Task: estimate the r²SCAN+U result for triclinic Cu9(PO4)8 (P-1, No. 2) (remark: the magnetic order is undecided).
Answer: magnetization M 0.06 μB/atom

Task: estimate the DFT-r2SCAN result for gamma′-Ni3Al (Pm-3m) (+0.8% uniaxial strain along [111]).
Answer: magnetization M 0.22 μB/atom
In experiments on unstrained Ni3Al (Pm-3m), the saturation moment per atom is 0.0563 μB (magnetization measurement).

Task: estimate the DFT-r2SCAN result for trigonal Ba6N3Br2F (P-3m1, No. 164).
Answer: magnetization M 0.00 μB/atom

Q: What does DFT-r2SCAN give for TiTaPt2 (P4/mmm)?
A: The magnetization M is 0.00 μB/atom.

Task: estimate the r²SCAN+U result for tetragonal LiNi3O4 (I4_1, No. 80).
Answer: magnetization M 0.12 μB/atom

Task: estimate the DFT-r2SCAN result for cubic U2N3 (uranium sesquinitride) (Ia-3, No. 206).
Answer: magnetization M 0.60 μB/atom

Q: What does r²SCAN+rVV10 give for trigonal K2NpBr6 (P-31m, No. 162)?
A: The magnetization M is 0.33 μB/atom.

Q: What does r²SCAN+rVV10 give for orthorhombic Mg2(SO4)S (P222_1, No. 17)?
A: The magnetization M is 0.00 μB/atom.

Task: estimate the r²SCAN+U result for CsCoAcF6 (Imma).
Answer: magnetization M 0.00 μB/atom

Q: What does DFT-r2SCAN give for tetragonal Ti4NiSi (P4/mcc, No. 124)?
A: The magnetization M is 0.00 μB/atom.

Task: estimate the HSE06+D3 result for monoclinic YMnTe3 (P2/m, No. 10) (remark: the magnetic order is undecided).
Answer: magnetization M 0.00 μB/atom

Q: What does DFT-HSE06 give for monoclinic CrCuSe4 (P2/m, No. 10)?
A: The magnetization M is 0.00 μB/atom.